First-principles data

PBEsol+DMFT predicts that TiLaP₂ in #166 has a Sommerfeld coefficient of 6.188 mJ/(mol K²).